{"compound": "4H-GaSe", "method": "r²SCAN + spin-orbit coupling", "ratio of a-axis electrical conductivity to relaxation time at 900 K without doping [×10¹⁸ per Ω m s]": 0.00083}
{"compound": "Co1 P1 Pd1", "space_group": "P4/nmm, tetragonal", "method": "r²SCAN + spin-orbit coupling", "remark": "The undoped crystal's own electrons and holes change the coefficient by 10 μV/K or more up to 10²¹ per cm³ at 300 K, up to 10²¹ at 600 K and up to 10²¹ at 900 K, and the second set's often at heavier doping and lower temperature too. Those values, of which some even have their sign reversed, hang on the overlap, and on giving electrons and holes the same relaxation time. r2SCAN can close a real gap. HSE06 gives these bands no gap", "ratio of a-axis electrical conductivity to relaxation time at 300 K without doping [×10¹⁸ per Ω m s]": 110, "ratio of a-axis electrical conductivity to relaxation time at 600 K without doping [×10¹⁸ per Ω m s]": 120, "ratio of a-axis electrical conductivity to relaxation time at 900 K without doping [×10¹⁸ per Ω m s]": 130, "c-axis electrical conductivity per relaxation time σ/τ of the undoped material at 300 K [×10¹⁸ per Ω m s]": 130, "c-axis electrical conductivity per relaxation time σ/τ of the undoped material at 600 K [×10¹⁸ per Ω m s]": 130, "c-axis electrical conductivity per relaxation time σ/τ of the undoped material at 900 K [×10¹⁸ per Ω m s]": 130}
{"compound": "In1 Sr1", "space_group": "Fdd2, orthorhombic", "method": "r²SCAN + spin-orbit coupling", "remark": "The undoped crystal's own electrons and holes change the coefficient by 10 μV/K or more up to 10²⁰ per cm³ at 300 K, up to 10²¹ at 600 K and up to 10²¹ at 900 K, and the second set's often at heavier doping and lower temperature too. Those values, of which some even have their sign reversed, hang on the overlap, and on giving electrons and holes the same relaxation time. r2SCAN can close a real gap. HSE06 gives these bands no gap", "c-axis electrical conductivity per relaxation time σ/τ of the undoped material at 300 K [×10¹⁸ per Ω m s]": 9.2, "c-axis electrical conductivity per relaxation time σ/τ of the undoped material at 600 K [×10¹⁸ per Ω m s]": 14, "c-axis electrical conductivity per relaxation time σ/τ of the undoped material at 900 K [×10¹⁸ per Ω m s]": 22}
{"compound": "Al1 Cu2 Ga1 Te4", "space_group": "I-4, tetragonal", "method": "HSE06 + spin-orbit coupling", "ratio of a-axis electrical conductivity to relaxation time at 900 K without doping [×10¹⁸ per Ω m s]": 0.0011, "c-axis electrical conductivity per relaxation time σ/τ of the undoped material at 900 K [×10¹⁸ per Ω m s]": 0.0010}